- hexagonal BaCu (P6<sub>3</sub>/mmc): r2SCAN+rVV10 (remark: metallic, and in good metals electrons carry most of the heat) κ<sub>e</sub> at 300 K (Wiedemann–Franz, r2SCAN) 23 W/(m K), bulk/shear modulus ratio 2.53, longitudinal speed of sound 2.44 km s⁻¹, transverse elastic wave velocity v<sub>t</sub> 1.24 km s⁻¹, Debye velocity 1.39 km s⁻¹, Debye characteristic temperature 127 K, κ<sub>min</sub> 0.26 W/(m K)
- monoclinic AsBiO<sub>3</sub> (P2<sub>1</sub>/c): HSE06 volume per atom 16.3 Å^3/atom
- monoclinic CaN<sub>3</sub>Ru (P2/m): r2SCAN DOS at the Fermi level 0.39 per eV per atom
- monoclinic F<sub>8</sub>GeHg<sub>2</sub> (C2/m): r2SCAN nearest-neighbour Ge–F distance 1.78 Å, nearest-neighbour Hg–F distance 2.23 Å
- triclinic C<sub>22</sub>H<sub>24</sub>Cl<sub>2</sub>N<sub>2</sub>O<sub>4</sub> (P-1): HSE06 calculated direct band gap 2.63 eV, calculated E<sub>g</sub> (with SOC) 2.63 eV
- Ba2Y2O5 (C2/m), interstitial H: derived from the study of a defect (r2SCAN, against HSE06's band edges), and from the study of self-trapping (r2SCAN, with the carrier's self-interaction removed) hole-to-proton replacement energy -1.13 eV
- rhombohedral Ba<sub>6</sub>Pt<sub>2</sub>S (R-3): r2SCAN number of interstitial electrons per formula unit 0.12
- Zr2GaGe3 (Amm2): r2SCAN plasma energy ħω_p along a 3.5 eV, ħω_p,b 5.0 eV, ħω_p,c 2.9 eV
- monoclinic stannous metaphosphate (SnP<sub>2</sub>O<sub>6</sub>) (C2/c): r2SCAN volume per atom 16.4 Å^3/atom
- orthorhombic zirconium phosphate tungstate, nitrogen dopant on an oxygen site (N<sub>O</sub>), 8d (0.07, 0.35, 0.87), at the defect's most favourable chemical potentials: r2SCAN with HSE06 band edges formation energy at the VBM for charge state +2 1.62 eV, formation energy at the VBM for charge state +1 2.62 eV, formation energy at the VBM for charge state 0 3.77 eV, formation energy at the VBM for charge state -1 5.81 eV
- cubic Ca<sub>4</sub>Ir<sub>6</sub>O<sub>19</sub> (I23): r2SCAN K<sub>0</sub> 93 GPa
- tetragonal FePd(101)/TiO<sub>2</sub>(101) [P4<sub>2</sub>/mnm] interface: r2SCAN+rVV10 with HSE06 band edges (remark: this method failed a lab check: a barrier's change between two metals on one substrate) Schottky barrier Φ<sub>n</sub> 0.481 eV, Schottky barrier Φ<sub>p</sub> 2.89 eV
- SbP3O4F4 (P1), on the lattice of AsP3O4F4: HSE06+D3(BJ) (remark: doubtful: it relaxed to a cell whose proportions differ from the given one's by over 8%) calculated band gap 4.77 eV
- CoTi electrode on amorphous SiO<sub>2</sub>: r2SCAN with HSE06 band edges (remark: a learned potential made the glass; doubtful) Schottky barrier Φ<sub>p</sub> 5.502 eV
- rhombohedral LaRh<sub>3</sub> (R-3m), neutral lanthanum-site vacancy (V<sub>La</sub>), 6c site (0, 0, 0.14), under La-rich conditions: r2SCAN formation enthalpy 4.04 eV
- monoclinic AsAu<sub>2</sub>O<sub>8</sub>P (C2): r2SCAN+D3(BJ)-ATM electron effective mass m* 2.84 m_e
- MgZnAs2 (Pca21): HSE06 calculated band gap 1.05 eV
- quaternary Heusler CoMnRhSn (F-43m): r2SCAN C11 227 GPa, C12 139 GPa, C44 108 GPa
- tetragonal AgIn<sub>3</sub>P<sub>2</sub>Se<sub>2</sub> (P-4m2), silver-site vacancy (V<sub>Ag</sub>), in the growth limit that most favours this defect: r2SCAN+rVV10 with HSE06 band edges formation energy at the VBM for charge state +1 1.37 eV, formation energy at the VBM for charge state 0 0.95 eV, formation energy at the VBM for charge state -1 1.01 eV
- triclinic BiBr<sub>8</sub>Hg<sub>2</sub>Rb (P-1): r2SCAN+rVV10 n(Rb 4p) per atom summed over filled states 6.0, centre of gravity of the occupied Rb 4p states with respect to the top of the valence band -9.44 eV, n(Bi 6s) per atom summed over filled states 2.0, centre of gravity of the occupied Bi 6s states with respect to the top of the valence band -9.38 eV, n(Bi 6p) per atom summed over filled states 2.0, n(Hg 5d) per atom summed over filled states 10
- cubic BRh<sub>6</sub>Ta<sub>2</sub> (Fm-3m): r2SCAN modulus of elasticity in shear 117 GPa, E 308 GPa, Poisson ratio (ν) 0.32, volumetric mass density 13.3 g/cm3, bulk modulus under hydrostatic loading 279 GPa, elastic anisotropy index Aᵁ 0.04
- kesterite-type CZGeS: HSE06 calculated direct band gap 1.91 eV, calculated E<sub>g</sub> (with SOC) 1.91 eV; vs measured: band gap 1.85 eV (kesterite, direct), optical gap 1.85 eV (kesterite, powder, 298 K, direct-transition Tauc plot, synthesized with 5% sulfur excess, diffuse reflectance)
- InTiVCl6 (C2/c): HSE06 maximum absolute site-projected moment within V spheres 2.48 μB, maximum absolute site-projected moment within Ti spheres 0.84 μB
- tetragonal Au<sub>2</sub>ScZr (P4/mmm): r2SCAN Bader partial charge averaged over Sc sites 1.65 e, Bader partial charge averaged over Zr sites 1.62 e, Bader partial charge averaged over Au sites -1.63 e
- tetragonal Bi<sub>4</sub>Sc<sub>5</sub>Se (I4/mmm): PBEsol with spin–orbit coupling plasma frequency 2.5 eV, RMS Fermi speed 0.42 ×10⁶ m/s, logarithmic average phonon frequency ω<sub>log</sub> 11 meV, Allen–Dynes root-mean-square phonon frequency ω<sub>2</sub> 14 meV, λ⟨ω²⟩ 75 meV², energy below which phonons contribute 50% of the EPC constant λ 9.5 meV
- trigonal C<sub>5</sub>Si<sub>4</sub>Ta (P3m1): r2SCAN+SOC volume per atom 11.1 Å^3/atom
- NaAlO2 (Pna21), electrons: r2SCAN with spin–orbit coupling Seebeck coefficient S at T = 600 K and doping concentration 1e+18 cm⁻³ -477 μV/K, Seebeck coefficient S at T = 600 K and doping concentration 1e+19 cm⁻³ -282 μV/K, Seebeck coefficient S at T = 600 K and doping concentration 1e+20 cm⁻³ -112 μV/K
- tetragonal Co<sub>2</sub>Ge<sub>2</sub>Mg (I4/mmm): HSE06 calculated band gap 0.00 eV
- monoclinic GaLa<sub>2</sub>Sn (P2<sub>1</sub>/m): r2SCAN nearest-neighbour Ga–Sn distance 2.80 Å, nearest-neighbour La–Ga distance 3.25 Å
- monoclinic Ag<sub>2</sub>CoSc<sub>8</sub> (C2/m): r2SCAN enthalpy of formation -0.15 eV per atom
- CaMg2Al2 (I4/mmm): r2SCAN Ca 3d projected DOS at the Fermi level (states/eV per Ca atom) 0.44, Al 3p projected DOS at the Fermi level (states/eV per Al atom) 0.79
- tetragonal SnSrTe<sub>2</sub> (P4/mmm): HSE06 with spin–orbit coupling Seebeck coefficient S<sub>a</sub> of the undoped material at 300 K 157 μV/K, Seebeck coefficient S<sub>a</sub> of the undoped material at 600 K 112 μV/K, Seebeck coefficient S<sub>a</sub> of the undoped material at 900 K 88 μV/K, S<sub>c</sub> (undoped, 300 K) 27 μV/K, S<sub>c</sub> (undoped, 600 K) -19 μV/K, S<sub>c</sub> (undoped, 900 K) -64 μV/K